DFT results

Q: What does r2SCAN+SOC give for C16H11CdIN2O [P-1]?
A: The valence spin splitting is 0.00 meV, the valence spin splitting coefficient α is 0.00 eV Å, the conduction spin splitting is 0.00 meV and the conduction spin splitting coefficient α is 0.00 eV Å.

Task: estimate the HISS result for ordered Mg0.5Hg0.5S0.25Se0.75 [P3m1] (-3% biaxial strain in the (10-10) plane).
Answer: calculated band gap 1.28 eV

Q: What does r²SCAN give for Ti2NbAl5 [I4/mmm]?
A: The resistivity at 300 K of a square wire 8 nm wide in r2SCAN, with any correction for spin-orbit coupling is 44.7 μΩ cm, the Drude lifetime of the electrons at 300 K in r2SCAN, with any correction for spin-orbit coupling is 10.8 fs, the phonon-limited resistivity at 77 K by Ziman's formula in r2SCAN, with any correction for spin-orbit coupling is 3.16 μΩ cm, the plasma energy in r2SCAN is 3.73 eV, the rise of the phonon-limited resistivity with temperature at 300 K in r2SCAN, with any correction for spin-orbit coupling is 0.397 % per K and the ratio of the highest to the lowest resistivity by direction in r2SCAN, with any correction for spin-orbit coupling is 1.39.

Q: What does GGA-PBEsol give for Y4Co3Zn [Pmm2]?
A: The volume is 20.2 Å³/atom.